Computed values

Compound & Space group & Case & Functional & Remark & Result \\
\hline
Pd2 Sn1 Ti2 & R-3m & - & DFT-r2SCAN & - & ε$_1$ at 633 nm 7.6; ε″(633 nm) 25 \\
Bi1 Cd1 Ge1 P1 & I2$_1$2$_1$2$_1$ & - & DFT (LDA) & - & min. optical phonon freq. at Γ (imag. as negative) 28.08 cm⁻¹ \\
Al1 Ga1 Li1 Sc2 & Pmc2$_1$ & - & WC & doubtful: it includes the strain energy of another functional's geometry & formation enthalpy -0.3 eV per atom \\
LiCl & P63mc & - & HSE06 with spin-orbit coupling & - & n-region electron density-of-states mass m$_{de}$ 0.52 mₑ; theoretical E$_g$^dir − E$_g$ 0.00 eV \\
C$_{16}$H$_{22}$ORu & P-1 & - & r2SCAN+rVV10 & - & energy above the convex hull 144 meV atom⁻¹; cohesive energy (E$_{coh}$) 4.70 eV per atom; mass density 1.71 g/cm3 \\
stibnite antimony(III) sulfide & - & substitutional O impurity at the S site (O$_{S}$), 4c position, (x, y, z) = (0.2, 0.25, 0.31), growth chemical potentials minimizing the defect's E$_{form}$ & r2SCAN+rVV10 with HSE06 band edges & - & formation energy (charge +2, Fermi level at VBM) 0.68 eV; formation energy (charge -1, Fermi level at VBM) 2.63 eV; formation energy (charge -2, Fermi level at VBM) 3.80 eV \\
cubic Ge (110)/cubic HoAuSn (110) stack & - & - & r2SCAN+rVV10 & - & W$_{sep}$ 1.94 J m-2; minimum interfacial distance 2.62 Å; interfacial dipole shift 0.728 eV \\
NaZn3(CO3)4 & R32 & - & DFT-r2SCAN & - & mean atomic volume 10 Å3/atom \\
Lu3Pd8Sb4 & Fm-3m & - & r2SCAN, from the Fermi surface & - & mean plasma frequency 2.64 eV \\
Al1 Ba1 Ga1 Zn2 & I4mm & - & DFT-r2SCAN & - & V$_{zz}$ at the Al nucleus 0.59 ×10²¹ V/m²; Al quadrupolar asymmetry parameter η$_Q$ 0.00; Al quadrupolar coupling magnitude 2.10 MHz; highest Al NQR frequency 0.629 MHz \\
Cu3 S4 & Fd-3m & - & DFT-r2SCAN & - & formation enthalpy -0.1 eV per atom \\
Ti4CrN5 & R-3m & on the lattice of Hf4CrN5 & DFT-PBEsol & - & net magnetic moment μ 0.3 μ_B/atom \\
B-type pentoxide-structured Nb$_2$O$_5$ (111)/Ag (001) interface & - & - & r2SCAN+rVV10 & this method failed a lab check: a work of adhesion's change between two substrates & W$_{sep}$ 0.73 J m-2; work of adhesion (capped at twice the metal surface energy) 0.73 J m-2; contact angle 116 deg \\
Sr2LuBiO6 & P21/c & - & DFT-r2SCAN & - & energy above the convex hull 0.0 meV atom⁻¹; cohesive energy (E$_{coh}$) 5.40 eV per atom; mass density 7.50 g/cm3; SOC-corrected formation energy -2.627 eV per atom \\
Al8 Ba3 Ca1 & R3m & - & DFT-r2SCAN & - & volume-normalised absorption cross-section of a small spherical particle in water over 400–700 nm 16 μm²/μm³; volume-normalised absorption cross-section of a small spherical particle in water over 700–1350 nm 4.8 μm²/μm³ \\
CdC$_2$O$_2$N$_2$H$_6$I$_2$ & P-1 & - & r2SCAN+rVV10 & - & effective mass of holes in the a direction 0.31 mₑ \\
As1 Ni1 P1 & P2$_1$/c & - & DFT-r2SCAN & - & density of states at the Fermi level 0.29 per eV per atom \\
Cu6SnO8 & Fm-3m & temperature: 300, grain: 50 & Boltzmann equation in r2SCAN+U & without scattering by spins & orientation-averaged phonon thermal conductivity at T = 300 K from r²SCAN+U Boltzmann transport calculations 12.66 W/m·K; smallest principal value of the lattice thermal conductivity tensor at 300 K from the Boltzmann transport equation with r²SCAN+U 12.66 W/m·K; ratio of κ$_{ph}$ along the most conductive direction to that along the least conductive (300 K, Boltzmann equation, r²SCAN+U) 1.00; average κ$_{lat}$ (r2SCAN+U, 300 K, grain size 50 nm) 5.3 W/m·K \\
r-boron nitride & R3m & at 4.5 gigapascals & GFN1-xTB (tight binding) & - & min. optical phonon freq. at Γ (imag. as negative) 610.9 cm⁻¹ \\
TaAs & I41md & +3.6% shear strain between [110] and [001] & DFT-PBEsol & - & energy relative to the unstrained structure 5.994 meV atom⁻¹; shearing stress (τ) 3.257 GPa \\
InGaZnO4 & P2/m & Al on Ga's site next to a vacancy of Zn, an ordered alloy & DFT-r2SCAN & Al_Ga–v_Zn can rearrange into a lower defect & metastable (1−/2−) double acceptor level above the valence band 0.51 eV \\
Ag2 Cl8 Rb1 V1 & P-1 & - & r2SCAN+rVV10 & - & formation enthalpy -1.3 eV per atom \\
Mg1 O12 Si4 Ti2 & P1 & - & r2SCAN+U shifted to the HSE06 gap & - & refractive index extrapolated to infinite wavelength 1.73; high-frequency dielectric constant 2.98; 589 nm refractive index 1.76; Δn (long-wavelength limit) 0.031; birefringence Δn at 589 nm 0.036; direct optical absorption onset E$_{onset}$ at 1 μm⁻¹ 2.64 eV \\
Ag5 Ba12 Pt2 & C2/m & - & DFT-r2SCAN & - & density of states at the Fermi level 0.68 per eV per atom \\